* Rb2TiBr5 (Pmmm): HSE06 theoretical smallest direct band-gap energy E_g,dir 2.60 eV
* BaBi2O4 (C2/m, monoclinic): HSE06 theoretical smallest direct band-gap energy E_g,dir 3.74 eV, theoretical E_g^SOC 3.57 eV, theoretical E_g^dir (with SOC) 3.60 eV
* BaCuSb (I41md): HSE06 theoretical smallest direct band-gap energy E_g,dir 0.83 eV, theoretical E_g^SOC 0.73 eV, theoretical E_g^dir (with SOC) 0.78 eV
* Co2NbSe3 (P2_1/m, monoclinic): HSE06 theoretical smallest direct band-gap energy E_g,dir 0.18 eV